DFT results

Calculations on AgPS in Pnma with HISS yield a computed VBM–CBM gap of 1.24 eV. Calculations on triclinic TlPCl<sub>3</sub> in P-1, no. 2 with r²SCAN+rVV10 shifted to the HSE06 gap yield a direct-transition absorption onset at α = 10 × 10⁴ cm⁻¹ of 2.08 eV and a maximum theoretical PV efficiency for a 0.5-micrometer-thick absorber (direct absorption only) of 20.8 %. Calculations on K6O2S in P-31m with SevenNet-l3i5 (machine-learned potential) yield a cell volume per atom of 30.3 Å³ per atom. Calculations on hexagonal ZrTiAsP in P6<sub>3</sub>mc, no. 186 with r2SCAN yield a 4d orbital population per Zr atom (occupied states) of 3.1, a centroid of the occupied Zr 4d PDOS (E<sub>F</sub> = 0) of -3.04 eV, a 3d orbital population per Ti atom (occupied states) of 2.9, a centroid of the occupied Ti 3d PDOS (E<sub>F</sub> = 0) of -2.53 eV, a 4s orbital population per As atom (occupied states) of 1.6 and a centroid of the occupied As 4s PDOS (E<sub>F</sub> = 0) of -11.24 eV.